r2SCAN meta-GGA gives ErSi/GaN(10-10) an interface energy of 1.03 J/m².
r2SCAN meta-GGA predicts that La5YAl6 (space group Immm) has an absorption of a small sphere in water (400 to 700 nm) of 13 μm²/μm³ and an absorption of a small sphere in water (700 to 1350 nm) of 3.1 μm²/μm³.
r²SCAN+U+rVV10 gives saltonseaite (K3NaMnCl6) (calculated at 300 K) a lattice thermal conductivity (a) of 0.79 W/(m K), a lattice thermal conductivity (b) of 0.79 W/(m K) and a lattice thermal conductivity (c) of 0.99 W/(m K).
r²SCAN+rVV10 with HSE06 band edges gives Al(111) on a rock salt-type CaO(001) substrate an electron barrier of 1.30 eV.
r2SCAN meta-GGA gives Ti2Zn3Sn (space group Pmc21, no. 26) a formation energy of -0.26 eV per atom.
r2SCAN meta-GGA predicts that SnS2 (space group R-3m, no. 166) (under an applied pressure of 1 GPa) has a hole mass (harmonic mean over directions) of 0.752 m_e.
r²SCAN+rVV10 gives SnS2O6F2(100) surface (space group P21/c, no. 14) a surface energy of 0.22 J/m².
HSE06+D3 gives orthorhombic ZnSnN2 (space group Pna21, no. 33) a volume of 13.1 Å³ per atom.
r2SCAN meta-GGA gives CaCuAl3 (space group I4mm, no. 107) a volume of 18.9 Å³ per atom.
r²SCAN+rVV10 gives P-6m2 MoC(11-20) on Fm-3m NiSi2(111) a work of separation of 3.09 J/m², a shortest distance across of 1.83 Å and a contact potential of -0.38 eV.
DFT (PBEsol) predicts that NpSi2 (space group C2/c) (+3% biaxial strain in the (001) plane) has a magnetic moment of 0.00 μB per atom.
r2SCAN meta-GGA predicts that RuNiRh (space group I4mm, no. 107) has a formation energy of 0.10 eV per atom.
HSE06 hybrid DFT predicts that B2 RhAl (space group Pm-3m, no. 221) (+2% (110) biaxial strain) has a theoretical band gap of 0.00 eV.
r2SCAN meta-GGA predicts that Sc2ZrRu2 (space group Cmmm, no. 65) has a permittivity at 633 nm (ε1) of -0.17 and a permittivity at 633 nm (ε2) of 24.
r²SCAN+rVV10 gives monolayer SnS2 on PtTe2 a unrelaxed work of separation of 0.267 J/m², a spacing of 3.377 Å, a work function of the contact of 4.375 eV and a change of vacuum level on adding the sheet of 0.797 eV.
r²SCAN with spin–orbit coupling predicts that Mn2HfTe4 (space group C2/m) has a magnetic anisotropy constant of 1.61 MJ/m³ and a magnetic anisotropy energy of 0.95 meV per magnetic atom.
r²SCAN+rVV10 with HSE06 band edges predicts that the cubic ZnS(110)/tetragonal Rb2CaH4(001) heterojunction has a valence offset (film less substrate) of -0.620 eV and a conduction offset (film less substrate) of -1.64 eV.
DFT-LDA gives Nb substituting for vanadium (next to 4 Al, 1 Mn and 9 V) in V4MnAl (space group P4/mmm, no. 123) (1 of 16 replaced) a density of states within about 0.4 eV of the Fermi level of 1.104 states/eV per atom.
r²SCAN+U gives MgCoSnO4 (space group Imma) (at 300 K) a lattice thermal conductivity of 22 W/(m K), an isotopically pure lattice thermal conductivity of 22 W/(m K), a lattice thermal conductivity in 100 nm grains of 9.1 W/(m K), a lattice thermal diffusivity of 8.1 mm²/s, an isochoric heat capacity of 2.71 MJ/(m³ K) and a heat capacity weighted anharmonic linewidth percent of frequency of 1.1.
r²SCAN+rVV10 gives KTlZn2Cl8 (space group C2/m, no. 12) a field gradient Vzz (Zn) of -5.69 ×10²¹ V/m², a field gradient's asymmetry (Zn) of 0.04, a quadrupole coupling size (Zn) of 16.8 MHz and a highest NQR line (Zn) of 5.04 MHz.
r2SCAN meta-GGA predicts that La3Ni4Cu2 (space group C2/m, no. 12) has an interband ε2 (3 eV) of 14 and an interband ε2 (5 eV) of 6.4.
r²SCAN+rVV10 gives GdInTe2 (space group R-3m, no. 166) a theoretical least direct gap of 0.17 eV and a theoretical band gap with spin-orbit coupling of 0.13 eV.
r2SCAN meta-GGA gives Sr3Ag2Ga7 (space group R-3m, no. 166) a unscreened plasma energy of free electrons of 5.22 eV, a least unscreened plasma energy over polarisations of 4.31 eV, a lowest plasmon of 11.98 eV, a plasmonic quality −ε1/ε2 at 633 nm of 0.61, a sunlight absorbed by an opaque piece of 30 % and a daylight through a 10 nm film of 25 %.
HSE06 hybrid DFT predicts that F substituting for O in zircon-type ZrSiO4 (remark: shallow levels aren't counted) has a highest stable charge of 1 e.